Simulation summary

Q: What does r2SCAN give for Bi3TcO7 [P21]?
A: The energy above hull is 35 meV/atom, the cohesive energy is 4.38 eV/atom, the states at Fermi level is 0.21 per eV per atom, the unenhanced Sommerfeld coefficient is 5.5 mJ/(mol K²), the density is 8.78 g/cm³ and the formation energy with spin-orbit coupling is -1.252 eV/atom.

Q: What does r2SCAN give for Zr0.51La0.2Ta0.19Cu0.1 metallic glass (remark: a learned potential made the glass; the alloy has partly unmixed)?
A: The states at Fermi level is 1.1 per eV per atom and the bare Sommerfeld coefficient is 3.1 ×10⁻⁴ k_B/K per atom.